Q: What does optB88-vdW give for InGa4Sb3Te3 (space group Pmm2) (remark: doubtful: it includes the strain energy of another functional's geometry)?
A: The ΔE_mix vs. Pmm2 Ga₅Sb₃Te₃ and Pmm2 In₅Sb₃Te₃ is 13.74 meV/atom.